β-TiCu₃, -0.5% uniaxial strain along [100] by EAM (force field) → minimum optical phonon frequency ω_min at the Γ point (imaginary modes negative) 74.10 cm^-1
Zn₂Cd₂SSe₂Te (Cm) by DFT-PBEsol → average volume per atom 25.4 Å³/atom
La₈Au₂In (C2/m) by DFT-r2SCAN → mean La Bader volume 29.8 Å^3, mean Au Bader volume 35.9 Å^3, mean In Bader volume 43.1 Å^3
NiPtCl₆ (P3̄1c) by r2SCAN+U+rVV10 → calculated lowest direct bandgap 2.25 eV, bandgap calculated with spin–orbit coupling (SOC) 2.22 eV
IrCu₈ (I4/mmm) by DFT-HSE06 → minimum optical phonon frequency ω_min at the Γ point (imaginary modes negative) 119.4 cm^-1
La₃BiO₃ (P4₂/mnm) by r2SCAN+rVV10 → ΔEf -3.06 eV atom⁻¹
Mg₃In₂S₆ (R3) by r2SCAN+rVV10 and r2SCAN → single-crystal elastic constant C11 60.3 GPa, single-crystal elastic constant C12 30.3 GPa, single-crystal elastic constant C13 25.3 GPa, single-crystal elastic constant C33 70.0 GPa, single-crystal elastic constant C44 16.8 GPa, single-crystal elastic constant C14 -0.1 GPa
BaIrIn₄ (Pmma) by DFT-r2SCAN → bare intraband plasma frequency ħω_p 3.34 eV, minimum Drude plasma frequency over polarization directions 2.76 eV, lowest volume plasmon energy Ep 11.76 eV, Q_LSP (−ε′/ε″) at 633 nm 0.16, solar absorptance of an opaque sample 43 %, T_vis of a 10 nm film 20 %